crystal & space group & theory & Fermi-level DOS projected onto Hf 5d orbitals (per eV per Hf atom) & Fermi-level DOS projected onto V 3d orbitals (per eV per V atom) & Fermi-level DOS projected onto Mn 3d orbitals (per eV per Mn atom) \\
\hline
orthorhombic HfVMn & Amm2, no. 38 & DFT-r2SCAN & 0.78 & 0.85 & 0.69 \\